Simulation summary

crystal & space group & method & net magnetic moment μ [μB per atom] \\
\hline
ThCr2Si2-type LuIr2Si2 & - & r2SCAN meta-GGA & 0.00 \\
KIO & Cmcm & r2SCAN+rVV10 & 0.00 \\